| Crystal | Space group | Theory | Result |
|---|---|---|---|
| Mo | Im-3m | LDA | volume of the conventional unit cell 30.15 Å³; number of atoms in the cell 2; volume per atom 15.08 Å³ |
| rhombohedral CrNbCN | R3m | PET-OMat-S (machine-learned potential) | unit-cell volume (hexagonal axes, 12 atoms) 121.6 Å³ |
| LaRhH6 | R-3m | r2SCAN | conventional cell volume (hexagonal axes) 229.9 Å³; number of atoms in the cell 24 |
| tetragonal BaMn$_2$Ge$_2$ | I4/mmm | PBEsol | unit-cell volume 201.6 Å³; number of atoms in the cell 10 |
| tetragonal KGaSnS$_4$ | I$\bar{4}$ | r2SCAN | volume of the unit cell (Z = 2) 397.5 Å³ |
| tetragonal Rb$_2$NiBr$_5$ | I4mm | r2SCAN | conventional cell volume (Z = 2) 550.2 Å³ |
| farringtonite Mg3(PO4)2 | P21/c | r2SCAN | volume of the conventional unit cell 316.9 Å³; number of atoms in the cell 26; volume per atom 12.19 Å³ |
| Cd4SSeTe2 | Amm2 | optB88-vdW | cell volume V 508.0 Å³; number of formula units Z 2 |